Calculated properties

LaMn$_2$AmO$_6$ [Pmc2$_1$, no. 26] / hybrid DFT (HSE06) / calculated VBM–CBM gap 1.44 eV
Li$_2$PuO$_4$ [Pnma, no. 62] / hybrid DFT (HSE06) / calculated VBM–CBM gap 2.20 eV
Rb$_5$Ce$_2$Br$_{12}$ [C2/m, no. 12] / r²SCAN+U / calculated VBM–CBM gap 0.00 eV
C4H10N8NiS2 [C2/c] / hybrid DFT (HSE06) / calculated VBM–CBM gap 4.30 eV
SrBiCr$_2$O$_6$ [P1, no. 1] / hybrid DFT (HSE06) / calculated VBM–CBM gap 1.68 eV
Si$_2$CGe [P3m1, no. 156], biaxially strained by +2.4% in the (0001) plane / HSEsol+SOC / calculated VBM–CBM gap 0.00 eV
In4N2PSb [P3m1], -1% biaxial strain in the (0001) plane / DFT (r2SCAN) / calculated VBM–CBM gap 0.00 eV
Ba$_2$HfSe$_4$ [I4/mmm, no. 139], biaxially strained by +1% in the (001) plane / DFT (r2SCAN) / calculated VBM–CBM gap 0.81 eV
In$_2$CS [P$\bar{4}$m2, no. 115] / PBE0 / calculated VBM–CBM gap 1.78 eV
TiZr$_8$ [P6/mmm, no. 191] / hybrid DFT (HSE06) / calculated VBM–CBM gap 0.00 eV
SrCa$_3$O$_8$ [P2, no. 3] / hybrid DFT (HSE06) / calculated VBM–CBM gap 5.20 eV
BaCeGe2 [Cmcm] / hybrid DFT (HSE06) / calculated VBM–CBM gap 0.00 eV
Lu$_3$O$_4$Br [Cmcm, no. 63] / hybrid DFT (HSE06) / calculated VBM–CBM gap 5.72 eV
Mo$_2$Co$_3$Ni [P$\bar{6}$m2, no. 187] / hybrid DFT (HSE06) / calculated VBM–CBM gap 0.00 eV
SnTaSe$_4$ [C2/c, no. 15] / hybrid DFT (HSE06) / calculated VBM–CBM gap 0.00 eV
Bi$_2$ZrO$_5$ [Pnma, no. 62] / hybrid DFT (HSE06) / calculated VBM–CBM gap 2.41 eV